Computed values

[rVV10] Al2SeSH2 (P1) (remark: doubtful: the cell and its end members may not have kept one structure): formation energy referenced to the P1 phases of AlSeH and AlSH = 2.798 meV atom⁻¹